DFT results

r²SCAN+rVV10 predicts that ZrS3 [P21/m] has a net moment per formula unit of 0.00 μB. r²SCAN predicts that K4CuSb3 [P-1, #2] has a net moment per formula unit of 0.00 μB. r²SCAN gives Sc2FeRh5B2 [P4/mbm, #127] a net moment per formula unit of 4.76 μB. r²SCAN gives Mo3CoB3 [Cmcm] a net moment per formula unit of 0.00 μB. LDA predicts that cubic MnV2O4 has a net moment per formula unit of 1.07 μB. HSE06 predicts that Ba4Ru3O10 [Cmce, #64] (remark: in its own antiferromagnetic order) has a net moment per formula unit of 0.00 μB. r²SCAN gives KB2H7 [Iba2, #45] a net moment per formula unit of 0.00 μB. r²SCAN+U+rVV10 predicts that Bi2VO4 [I4/mmm, #139] has a net moment per formula unit of 0.00 μB. r²SCAN gives Sc5TiAl6 [Immm, #71] a net moment per formula unit of 0.00 μB. r²SCAN predicts that TlCaF5 [P4/nbm, #125] has a net moment per formula unit of 0.00 μB. r²SCAN+rVV10 gives Rb3Mo2I9 [R3m, #160] a net moment per formula unit of 0.00 μB. r²SCAN gives GdRuGe [Pnma, #62] a net moment per formula unit of 7.31 μB. MS-B86bl predicts that Fe6Ga2B [P-62m, #189] has a net moment per formula unit of 13.68 μB. r²SCAN+rVV10 predicts that RuNbI6 [F222, #22] (remark: the magnetic order is undecided) has a net moment per formula unit of 1.33 μB. rSCAN gives CaCrF6 [R-3m, #166] (remark: another spin order may be lower) a net moment per formula unit of 2.0 μB. r²SCAN+rVV10 gives Li2Si [R-3m, #166] a net moment per formula unit of 0.00 μB. r²SCAN gives Ca2PtAsTe [P63/mmc, #194] a net moment per formula unit of 0.00 μB. r²SCAN predicts that Rh2CrSb [I4/mmm] has a net moment per formula unit of 0.00 μB. rVV10 predicts that ErHCl [R-3m, #166] (remark: other calculations of this phase find no net moment) has a net moment per formula unit of 2.66 μB. r²SCAN gives Ca5Ga2As6 [Pbam, #55] a net moment per formula unit of 0.00 μB. r²SCAN predicts that InPaO4 [P2/c, #13] has a net moment per formula unit of 0.00 μB. r²SCAN+rVV10 gives CaPt2Al2 [P4/nmm] a net moment per formula unit of 0.00 μB. PBEsol gives CrTiHfN3 [Imm2, #44] (remark: another spin order may be lower) a net moment per formula unit of 2.02 μB. r²SCAN predicts that MnAu6Sn [P4/mmm, #123] has a net moment per formula unit of 0.00 μB.